r²SCAN run on Be2SnGeP4 (space group I-4), at 600 K finished: frequency below which heat is carried (50%) = 68 cm-1, frequency below which heat is carried (90%) = 130 cm-1
r²SCAN run on η-Mn3N2, at 300 K finished: frequency below which heat is carried (50%) = 133 cm-1, frequency below which heat is carried (90%) = 263 cm-1
r²SCAN+rVV10 run on alpha-PbO, at 600 K finished: frequency below which heat is carried (50%) = 44 cm-1, frequency below which heat is carried (90%) = 304 cm-1
r²SCAN+U run on orthorhombic MgMo2O5 (space group #63), at 300 K finished: frequency below which heat is carried (50%) = 66 cm-1, frequency below which heat is carried (90%) = 295 cm-1